Simulation summary

anisotropic Eliashberg theory in PBEsol run on Au2YSi2 (I4/mmm) finished: T_c (aniso. Eliashberg) = 0.0 K